Computed values

silver selenogallate (P-4m2, #115) by LAK => energy relative to the I-42d structure 35.91 meV/atom